Computed values

With r2SCAN+U, we obtain for SnMo5O8 (tin molybdenum oxide) (P2_1/c) a cell volume V of 734.7 Å³ and a number of atoms in the cell of 56.

Calculations on Ga4AsN3 (P-43m) with PBEsol yield a unit cell volume (8 atoms) of 110.5 Å³ and a volume per atom of 13.82 Å³.